DFT results

Within r²SCAN, Hf3ZrAl8 (R3m) is found to have a colour CIELAB (L*) of 82, a colour CIELAB (a*) of -1, a colour CIELAB (b*) of 1 and a colour CIELAB (C*) of 1.
BaMg2Au2Ga2 (R-3m) was studied in r²SCAN, where its colour CIELAB (L*) equals 76, its colour CIELAB (a*) equals 3, its colour CIELAB (b*) equals 6 and its colour CIELAB (C*) equals 7.
Ca2Pt4Sn3Bi (P-4m2) was studied in r²SCAN, where its colour CIELAB (L*) equals 80, its colour CIELAB (a*) equals -1, its colour CIELAB (b*) equals 16 and its colour CIELAB (C*) equals 16.
Within r²SCAN, intermetallic Y3Pt2Ag (Cmmm, orthorhombic) is found to have a colour CIELAB (L*) of 74, a colour CIELAB (a*) of -4, a colour CIELAB (b*) of 22 and a colour CIELAB (C*) of 23.
intermetallic Np2Ir3Zn (R-3m, rhombohedral) was studied in r²SCAN, where its colour CIELAB (L*) equals 80, its colour CIELAB (a*) equals 1, its colour CIELAB (b*) equals 1 and its colour CIELAB (C*) equals 2.
Y3PtIn3Ge2 (P-62m) was studied in r²SCAN, where its colour CIELAB (L*) equals 77, its colour CIELAB (a*) equals 0.00, its colour CIELAB (b*) equals -3 and its colour CIELAB (C*) equals 3.
the yttrium tin sulfide Y5Sn3S (P63/mcm, hexagonal) was studied in r²SCAN, where its colour CIELAB (L*) equals 73, its colour CIELAB (a*) equals 0.00, its colour CIELAB (b*) equals 2 and its colour CIELAB (C*) equals 2.
ordered VW0.5Mo0.5 (P4/mmm, tetragonal) was studied in r²SCAN, where its colour CIELAB (L*) equals 81, its colour CIELAB (a*) equals -1, its colour CIELAB (b*) equals 1 and its colour CIELAB (C*) equals 1.
Within r2SCAN+rVV10, the calcium gold antimonide Ca5Au2Sb5 (C2/m, monoclinic) is found to have a colour CIELAB (L*) of 72, a colour CIELAB (a*) of -3, a colour CIELAB (b*) of -4 and a colour CIELAB (C*) of 5.
the calcium copper phosphide CaCu2P4 (Fddd, orthorhombic) was studied in r²SCAN, where its colour CIELAB (L*) equals 71, its colour CIELAB (a*) equals -3, its colour CIELAB (b*) equals -2 and its colour CIELAB (C*) equals 4.
intermetallic Y2Au6Zn (P-3m1, trigonal) was studied in r²SCAN, where its colour CIELAB (L*) equals 88, its colour CIELAB (a*) equals -3, its colour CIELAB (b*) equals 8 and its colour CIELAB (C*) equals 9.
the ytterbium cobalt indium germanide Yb7Co4InGe12 (P4/m, tetragonal) was studied in r²SCAN, where its colour CIELAB (L*) equals 73, its colour CIELAB (a*) equals 0.00, its colour CIELAB (b*) equals -2 and its colour CIELAB (C*) equals 2.
YSn (Cmcm) was studied in r²SCAN, where its colour CIELAB (L*) equals 72, its colour CIELAB (a*) equals 2, its colour CIELAB (b*) equals -2 and its colour CIELAB (C*) equals 3.
ScRhInAl4 (P4/mmm) was studied in r²SCAN, where its colour CIELAB (L*) equals 77, its colour CIELAB (a*) equals -4, its colour CIELAB (b*) equals 4 and its colour CIELAB (C*) equals 5.
the lanthanum bismuth selenide La5Bi4Se (Immm, orthorhombic) was studied in r2SCAN+rVV10, where its colour CIELAB (L*) equals 67, its colour CIELAB (a*) equals 0.00, its colour CIELAB (b*) equals -1 and its colour CIELAB (C*) equals 1.
Sr2Pt3AuIn4 (P-4m2) was studied in r²SCAN, where its colour CIELAB (L*) equals 85, its colour CIELAB (a*) equals -2, its colour CIELAB (b*) equals 10 and its colour CIELAB (C*) equals 10.